First-principles data

Formula; Symmetry; Functional; DOS at the Fermi level [per eV per atom]
GaRh2Y6; Immm; r2SCAN meta-GGA; 0.69